DFT results

Compound, Symmetry, Theory, Remark, Result
Ba2SrTeO6, C2/m, r²SCAN, -, magnetic moment 0.00 μB per formula unit
Ta3SiBi2, P-1, r²SCAN, -, net magnetisation 0.00 μB per formula unit
Ca4Au5Ge3, Pm, r²SCAN+rVV10, -, net moment 0.00 μB/formula unit
La2VIr3Ge4, P-4m2, r²SCAN, -, net magnetic moment per f.u. 0.00 μ_B
KAl3As2S2, I-4m2, r²SCAN+rVV10, -, magnetic moment 0.00 μB per formula unit
CeTi2Ge2Sb, P4mm, GGA-PBE, another spin order may be lower, magnetic moment 0.98 μB/formula unit
CuCd2GaTe4, I-42m, r²SCAN+rVV10, -, total spin moment 0.00 μB per formula unit
Sc3Fe7Al2, R-3m, r²SCAN, -, total magnetic moment per formula unit 12.54 μB
Mo2TcAl2Si4, C222, r²SCAN, -, net magnetisation 0.00 μB per formula unit
WV3S2Se6, P3m1, r²SCAN+rVV10, another spin order may be lower, magnetic moment 2.93 μB per formula unit
TiAu5, Cmmm, r²SCAN, another spin order may be lower, net magnetic moment 1.03 μB/formula unit
CdCr4Se8, F-43m, r²SCAN, -, total magnetic moment 10.04 μB/formula unit
Fe4AsP, Pm, r²SCAN, -, net magnetisation 0.00 μB per formula unit
LiCuFeSnS4, I-4, r²SCAN+U, -, magnetic moment per formula unit 0.00 μB
Ti2TaVS8, Cmm2, GGA-PBEsol, another spin order may be lower, net moment 1.35 μB/formula unit
Al16Si8Se7S, I-4, r²SCANh, -, magnetic moment 0.00 μB/formula unit
CoZn2V2O8, C2/c, r²SCAN, another spin order may be lower, total spin moment 3.00 μB/formula unit
Rb3ErV2O8, P-3m1, GGA-PBEsol, not the ground state; doubtful: a reported test of magnetic order or of stability may not show what is said of it, net magnetic moment 3.00 μB/formula unit
Ac2ZnO4, I4/mmm, r²SCAN, -, total magnetic moment 0.00 μB per formula unit
monoclinic TaNi3, -, r²SCAN0, -, net moment per formula unit 0.01 μB
MnCoPd2Ni2, P2/m, r²SCAN, another spin order may be lower, net magnetic moment 7.80 μB/formula unit
PtAu2MoO6, Pbcm, r²SCAN, -, total magnetic moment 0.00 μB per formula unit
CaCrB3O7, Cmme, PBE+U, -, total spin moment 3.0 μB/formula unit
GaAlV2O8, Cm, GGA-PBE, -, total spin moment 0.00 μB/formula unit